First-principles data

Fe4Ge6Ti3 [No. 11] by GGA-PBEsol -> cell volume V 367.6 Å³, number of formula units Z 2
Ca9Rb2Se9 [No. 129] by r²SCAN -> unit cell volume 1362 Å³, number of formula units Z 2